{"formula": "bcc Cs", "xc": "revTPSS", "remark": "from a calculation that gave no moduli", "elastic constant C44 [GPa]": 1.4, "elastic constant C66 [GPa]": 1.4, "experimental value": "C44 = 1.48 GPa (bcc, single crystal, 78 K)"}